Calculated properties

GaAl2B2N5 (space group Imm2, No. 44); LDA; volume of the conventional unit cell: 168.3 Å³; number of formula units Z: 2
niobium oxytribromide (space group P-421m, No. 113); r2SCAN+rVV10; volume of the conventional unit cell (Z = 4): 520.4 Å³; volume per atom: 26.02 Å³